Simulation summary

## PdPt3Si4 (P-1)
SevenNet-0 (machine-learned potential) results
volume of the conventional unit cell: 245.1 Å³
number of formula units Z: 2

## Hf2NbSb (P4/mmm)
r²SCAN results
volume of the conventional unit cell: 82.51 Å³
number of atoms in the cell: 4

## MgCdSi2Sb3P (P1)
r²SCAN results
volume of the conventional unit cell (8 atoms): 221.0 Å³

## K4UO5 (P-1)
HSE06 results
volume of the conventional unit cell (Z = 2): 363.4 Å³
volume per atom: 18.17 Å³

## Hf2GeO6 (P-3m1)
GGA-PBEsol results
volume of the conventional unit cell (Z = 1): 91.65 Å³
volume per atom: 10.18 Å³

## FeCo3Pt2 (P2/m)
HSE06 results
remark: doubtful
volume of the conventional unit cell (Z = 1): 81.37 Å³

## ScZr5Be2B10 (P2/m)
r²SCAN results
volume of the conventional unit cell: 192.4 Å³
number of formula units Z: 1
volume per atom: 10.69 Å³

## Pd4PtAg4 (I4/mmm)
TM results
volume of the conventional unit cell (18 atoms): 280.0 Å³

## L12 Fe3Pt
LDA results
volume of the conventional unit cell (4 atoms): 45.12 Å³
volume per atom: 11.28 Å³

## MgBeF4 (I41/amd)
HSE06 results
volume of the conventional unit cell (24 atoms): 233.3 Å³

## B2 RhGa (Pm-3m)
SCAN results
volume of the conventional unit cell (2 atoms): 26.72 Å³
volume per atom: 13.36 Å³

## CuAgIn2Se2Te2 (P1)
PET-OMat-S (machine-learned potential) results
volume of the conventional unit cell: 239.6 Å³
number of atoms in the cell: 8

## Mg4HfTiO8 (P-1)
GGA-PBEsol results
volume of the conventional unit cell: 169.7 Å³
number of formula units Z: 1

## gamma-CuTi-type ZrAg
GGA-PBEsol results
volume of the conventional unit cell: 77.51 Å³
number of formula units Z: 2
volume per atom: 19.38 Å³

## Na2SrAgH5 (I4/mcm)
r²SCAN results
volume of the conventional unit cell (36 atoms): 479.9 Å³

## YInN2 (P4/mmm)
GGA-PBEsol results
volume of the conventional unit cell: 54.25 Å³
number of formula units Z: 1

## GaI3 (P63/mmc)
HSE06+D3 results
volume of the conventional unit cell (8 atoms): 432.9 Å³
volume per atom: 54.11 Å³

## Rb2KNaS4 (C2)
r2SCAN+rVV10 results
volume of the conventional unit cell: 478.1 Å³
number of atoms in the cell: 16

## cubic perovskite RbTaO3
PET-OMat-S (machine-learned potential) results
volume of the conventional unit cell: 67.27 Å³
number of formula units Z: 1

## LiBa2Si3 (Fddd)
r²SCAN results
volume of the conventional unit cell: 2596 Å³
number of formula units Z: 16

## SnO2 (C2/m)
optPBE-vdW results
volume of the conventional unit cell (Z = 8): 351.2 Å³

## Cu2AuBi (F-43m)
PET-MAD-S 1.6 (machine-learned potential) results
volume of the conventional unit cell: 286.6 Å³
number of formula units Z: 4

## L12 FePt3 (Pm-3m)
r²SCAN results
remark: not the ground state
volume of the conventional unit cell (Z = 1): 58.89 Å³
volume per atom: 14.72 Å³

## CoTiO3F (Cc)
r2SCAN+U results
volume of the conventional unit cell (Z = 4): 252.7 Å³

## Bi (I4/mmm)
GGA-PBEsol results
volume of the conventional unit cell (2 atoms): 60.39 Å³

## CaPdTe (P-6m2)
AM05+SOC results
volume of the conventional unit cell (Z = 1): 71.45 Å³
volume per atom: 23.82 Å³

## NaIrS2 (P-3m1)
vdW-DF3-opt2 results
volume of the conventional unit cell (Z = 1): 71.94 Å³

## W2MoO9 (Cmmm)
GGA-PBE results
volume of the conventional unit cell (24 atoms): 368.2 Å³

## Au2CdGeTe4 (I-42m)
r²SCAN results
volume of the conventional unit cell: 506.2 Å³
number of atoms in the cell: 16

## Ni4B3 (C2/c)
PET-OMat-S (machine-learned potential) results
volume of the conventional unit cell: 236.9 Å³
number of formula units Z: 4
volume per atom: 8.462 Å³

## KOsSbO6 (Imma)
r²SCAN results
volume of the conventional unit cell: 527.4 Å³
number of atoms in the cell: 36
volume per atom: 14.65 Å³

## BaAu2GaIn (F222)
r2SCAN+SOC results
volume of the conventional unit cell: 492.1 Å³
number of atoms in the cell: 20